In the lab, CrCl2 (Pnnm) shows an ordered moment of 3.68 μB (for Cr, 4.2 K). Within SCAN, chromium(II) chloride in Pnnm is found to have a spin moment per Cr atom of 3.38 μB.
B4Cr3 in Immm was studied in r2SCAN+D4, where its spin moment per Cr atom equals 1.52 μB.